Simulation summary

At the r²SCAN+SOC level, monoclinic GePbSi₂C₃Sn in No. 8 shows a unit cell volume of 253.1 Å³ and a number of atoms in the cell of 16.
At the DFT-r2SCAN level, orthorhombic ScZrP in No. 62 shows a cell volume V (Z = 4) of 219.1 Å³.
At the Stillinger-Weber (force field) level, trigonal HgZnS₂ in No. 156 shows a unit cell volume of 89.26 Å³, a number of atoms in the cell of 4 and a volume per atom of 22.31 Å³.
At the vdW-DF-C09 level, orthorhombic Ca₃SeSi₃ in No. 65 shows a volume of the conventional unit cell (14 atoms) of 426.4 Å³.
According to MACE-MPA-0 (machine-learned potential), tetragonal Pb₂HfTiO₆ in No. 99 has a unit cell volume (10 atoms) of 139.6 Å³ and a volume per atom of 13.96 Å³.
At the DFT-r2SCAN level, Mg4PdCu in I422 shows a cell volume (Z = 2) of 219.4 Å³.
At the DFT-r2SCAN level, monoclinic Pb(CO₃)₂ in No. 14 shows a cell volume V of 216.5 Å³ and a number of formula units Z of 2.
At the rev-vdW-DF2 level, bcc sodium shows a volume of the conventional unit cell (2 atoms) of 73.75 Å³.
According to revPBE, rhombohedral nickel subsulfide has a cell volume V (hexagonal axes, Z = 3) of 206.8 Å³.
At the r²SCAN+U level, orthorhombic FePa₂GeO₈ in No. 65 shows a unit cell volume of 307.7 Å³ and a number of formula units Z of 2.
According to r²SCAN+rVV10, triclinic CsAsCl₆ in No. 1 has a volume of the conventional unit cell (8 atoms) of 234.6 Å³.
At the r²SCANh level, monoclinic Zn₂GaPN₄ in No. 7 shows a volume of the unit cell (Z = 2) of 169.3 Å³.
At the MACE-MPA-0 (machine-learned potential) level, cubic Co₂RuSi in No. 225 shows a unit cell volume (16 atoms) of 190.8 Å³.
At the DFT-PBEsol level, tetragonal Zr₃Pt₄Sb₂As₂ in No. 121 shows a volume of the conventional unit cell (Z = 2) of 475.6 Å³.
According to DFT-r2SCAN, rhombohedral Ga₆Se in No. 166 has a volume of the conventional unit cell (hexagonal axes, Z = 6) of 996.2 Å³.
At the rMS-RPBEl level, monoclinic CsCrTe₂ in No. 12 shows a volume of the conventional unit cell (8 atoms) of 270.3 Å³ and a volume per atom of 33.79 Å³.
At the r²SCAN+rVV10 level, tetragonal VNiPt₂ in No. 123 shows a volume of the unit cell (4 atoms) of 53.89 Å³.
At the DFT-PBEsol level, cubic AgIr₃ in No. 221 shows a unit cell volume (Z = 1) of 58.48 Å³ and a volume per atom of 14.62 Å³.
According to r²SCAN-L, tetragonal Cr₅B₃ in No. 140 has a conventional cell volume (32 atoms) of 289.3 Å³ and a volume per atom of 9.040 Å³.
According to DFT-PBEsol, cubic BeHg₃Te₄ in No. 215 has a cell volume of 247.9 Å³ and a number of atoms in the cell of 8.
At the DFT-PBEsol level, hexagonal YInCO in No. 186 shows a cell volume (Z = 2) of 123.0 Å³.
At the DFT-r2SCAN level, Hf2FeCoIr2Al2 in P-4m2 shows a unit cell volume (Z = 1) of 117.4 Å³.
At the PET-MAD-S 1.6 (machine-learned potential) level, cubic Fr₂NaAlCl₆ in No. 225 shows a volume of the conventional unit cell of 1116 Å³ and a number of formula units Z of 4.
At the PET-OMat-S (machine-learned potential) level, Sr2Cu3Sn in R-3m shows a unit cell volume (hexagonal axes) of 396.0 Å³, a number of formula units Z of 3 and a volume per atom of 22.00 Å³.